Calculated properties

Task: estimate the r2SCAN with spin–orbit coupling result for mobile electrons in Bi₂MgF₁₂ (space group P1̄, triclinic).
Answer: thermoelectric power (TEP) at 900 K with doping of 1e+18 per cubic centimetre -635 μV/K, thermoelectric power (TEP) at 900 K with doping of 1e+19 per cubic centimetre -437 μV/K, thermoelectric power (TEP) at 900 K with doping of 1e+20 per cubic centimetre -244 μV/K and thermoelectric power (TEP) at 900 K with doping of 1e+21 per cubic centimetre -82 μV/K

Q: What does HSE06 with spin–orbit coupling give for free holes in Hg₃BeSe₄ (space group I4̄2m, tetragonal)?
A: The thermoelectric power (TEP) at 900 K with doping of 1e+18 per cubic centimetre is 379 μV/K, the thermoelectric power (TEP) at 900 K with doping of 1e+19 per cubic centimetre is 464 μV/K, the thermoelectric power (TEP) at 900 K with doping of 1e+20 per cubic centimetre is 280 μV/K and the thermoelectric power (TEP) at 900 K with doping of 1e+21 per cubic centimetre is 128 μV/K.

Task: estimate the r2SCAN with spin–orbit coupling result for free holes in BaSr₅S₆ (space group C2/m, monoclinic).
Answer: thermoelectric power (TEP) at 900 K with doping of 1e+18 per cubic centimetre 743 μV/K, thermoelectric power (TEP) at 900 K with doping of 1e+19 per cubic centimetre 545 μV/K, thermoelectric power (TEP) at 900 K with doping of 1e+20 per cubic centimetre 350 μV/K and thermoelectric power (TEP) at 900 K with doping of 1e+21 per cubic centimetre 170 μV/K

Task: estimate the r2SCAN with spin–orbit coupling result for free holes in K₂PbBe₂F₈ (space group R3̄m, rhombohedral) (remark: The holes are so heavy that they may hop rather than move in bands, which the calculation assumes).
Answer: thermoelectric power (TEP) at 900 K with doping of 1e+18 per cubic centimetre 831 μV/K, thermoelectric power (TEP) at 900 K with doping of 1e+19 per cubic centimetre 632 μV/K, thermoelectric power (TEP) at 900 K with doping of 1e+20 per cubic centimetre 433 μV/K and thermoelectric power (TEP) at 900 K with doping of 1e+21 per cubic centimetre 231 μV/K

Task: estimate the HSE06 with spin–orbit coupling result for mobile electrons in γ-orthorhombic boron.
Answer: thermoelectric power (TEP) at 900 K with doping of 1e+18 per cubic centimetre -704 μV/K, thermoelectric power (TEP) at 900 K with doping of 1e+19 per cubic centimetre -506 μV/K, thermoelectric power (TEP) at 900 K with doping of 1e+20 per cubic centimetre -310 μV/K and thermoelectric power (TEP) at 900 K with doping of 1e+21 per cubic centimetre -128 μV/K

Q: What does HSE06 with spin–orbit coupling give for mobile electrons in Ca₂CuZn₂P₃ (space group P6₃/mmc, hexagonal)?
A: The thermoelectric power (TEP) at 900 K with doping of 1e+18 per cubic centimetre is -408 μV/K, the thermoelectric power (TEP) at 900 K with doping of 1e+19 per cubic centimetre is -519 μV/K, the thermoelectric power (TEP) at 900 K with doping of 1e+20 per cubic centimetre is -328 μV/K and the thermoelectric power (TEP) at 900 K with doping of 1e+21 per cubic centimetre is -145 μV/K.

Q: What does r2SCAN with spin–orbit coupling give for mobile electrons in La₄Bi₂O₉ (space group P1, triclinic)?
A: The thermoelectric power (TEP) at 900 K with doping of 1e+18 per cubic centimetre is -705 μV/K, the thermoelectric power (TEP) at 900 K with doping of 1e+19 per cubic centimetre is -507 μV/K, the thermoelectric power (TEP) at 900 K with doping of 1e+20 per cubic centimetre is -310 μV/K and the thermoelectric power (TEP) at 900 K with doping of 1e+21 per cubic centimetre is -126 μV/K.

Q: What does r2SCAN with spin–orbit coupling give for free holes in Ba₂TiSe₄ (space group P2₁/m, monoclinic)?
A: The thermoelectric power (TEP) at 900 K with doping of 1e+18 per cubic centimetre is 729 μV/K, the thermoelectric power (TEP) at 900 K with doping of 1e+19 per cubic centimetre is 531 μV/K, the thermoelectric power (TEP) at 900 K with doping of 1e+20 per cubic centimetre is 332 μV/K and the thermoelectric power (TEP) at 900 K with doping of 1e+21 per cubic centimetre is 134 μV/K.